Simulation summary

Co4Pt3 (I4/mmm) by r²SCAN → electronic density of states at the Fermi level N(EF) 0.76 per eV per atom
Ba2Te2Se5 (Imma) by r2SCAN+rVV10 → electronic density of states at the Fermi level N(EF) 0.22 per eV per atom
Ca5In2Ga2 (Cmce) by r²SCAN → electronic density of states at the Fermi level N(EF) 0.52 per eV per atom
Fe3Co2Ir4 (C2/m) by r²SCAN → electronic density of states at the Fermi level N(EF) 0.69 per eV per atom
Sc2NiSn (P21/m) by r²SCAN → electronic density of states at the Fermi level N(EF) 0.35 per eV per atom
La2Fe2Co15 (R-3m) by r²SCAN → electronic density of states at the Fermi level N(EF) 0.73 per eV per atom
Ca8Rh2Ge (Cm) by r²SCAN → electronic density of states at the Fermi level N(EF) 0.66 per eV per atom